Task: estimate the r²SCAN + spin-orbit coupling result for V2MoCo9 (space group R3m, No. 160).
Answer: magnetic anisotropy energy -0.014 meV per magnetic atom and spin magnetisation 0.42 T

Task: estimate the r2SCAN meta-GGA result for MnNbRhSe4 (space group Cm, No. 8).
Answer: volume 20.7 Å³ per atom

Q: What does r2SCAN meta-GGA give for Zr4Nb2C3As3 (space group C2/c, No. 15)?
A: The nearest neighbours (Nb–C) is 2.26 Å, the nearest neighbours (Zr–C) is 2.35 Å and the nearest neighbours (Nb–As) is 2.71 Å.

Q: What does r²SCAN+rVV10 give for molybdenite (molybdenum disulfide) (space group P6_3/mmc, No. 194) (for T = 600 K)?
A: The median speed (heat carriers along the best direction) is 3.3 km/s and the median lifetime (heat carriers along the best direction) is 14 ps.

Q: What does r2SCAN meta-GGA give for RbTmO2 (space group R-3m, No. 166) (for T = 300 K)?
A: The median speed (heat carriers along the worst direction) is 1.6 km/s and the median lifetime (heat carriers along the worst direction) is 12 ps.

Q: What does r2SCAN meta-GGA give for Sr2YPaN4 (space group P2/m, No. 10)?
A: The electrons per atom (filled shells, Y 4d) is 1.5, the band centre from the valence band top (filled shells, Y 4d) is -1.82 eV, the electrons per atom (filled shells, Pa 6d) is 2.0, the band centre from the valence band top (filled shells, Pa 6d) is -2.32 eV, the electrons per atom (filled shells, Pa 5f) is 1.6 and the band centre from the valence band top (filled shells, Pa 5f) is -1.24 eV.

Task: estimate the r2SCAN meta-GGA result for Zr2PtZn (space group Amm2).
Answer: electrons per atom (filled shells, Zr 4d) 3.2, band centre from the Fermi level (filled shells, Zr 4d) -2.13 eV, electrons per atom (filled shells, Pt 5d) 8.9, band centre from the Fermi level (filled shells, Pt 5d) -4.16 eV, electrons per atom (filled shells, Zn 3d) 9.9 and band centre from the Fermi level (filled shells, Zn 3d) -7.42 eV

Task: estimate the HSE06 hybrid DFT result for a H interstitial in BiIn2Se4 (space group P4/nnc, No. 126).
Answer: transition level above valence band (+1/0) 1.44 eV, transition level below conduction band (+1/0) 0.85 eV, transition level above valence band (0/-1) 1.70 eV and transition level below conduction band (0/-1) 0.59 eV

Task: estimate the GAM result for neutral antisite Sn on the Au sublattice (11-fold site) in Ca2Au3Sn2 (space group C2/m, No. 12) (42-atom supercell).
Answer: density of states within about 0.4 eV of the Fermi level 0.333 states/eV per atom

Q: What does r2SCAN meta-GGA give for SrZnIn3 (space group I4mm, No. 107)?
A: The nearest neighbours (Zn–In) is 2.62 Å and the nearest neighbours (Sr–Zn) is 3.52 Å.

Task: estimate the r2SCAN meta-GGA result for ZrPt5Co2 (space group I4/mmm).
Answer: bulk modulus 226 GPa

Q: What does r2SCAN meta-GGA give for the complex formed by N incorporated on the Se sublattice and Cl incorporated on the Se sublattice in zinc blende ZnSe (space group F-43m, No. 216)?
A: The lowest energy found relative to the nearest pair (charge 0, 5.67 Å apart) is 0.16 eV.